With r2SCAN with hybrid band edges, we obtain for amorphous Hf0.6Si0.4O1.45N0.36 in contact with GaN (remark: a learned potential made the glass; this method failed a lab check: barrier for electrons) an electron barrier height of 2.263 eV. Calculations on the TaRu(111) (P4/mmm)/CaMg2As2(10-11) (P-3m1) contact with r2SCAN+rVV10 with HSE06 band edges (remark: this method failed a lab check: a barrier's change between two metals on one substrate) yield a Schottky barrier to the conduction band of 0.741 eV and a Schottky barrier to the valence band of 1.10 eV.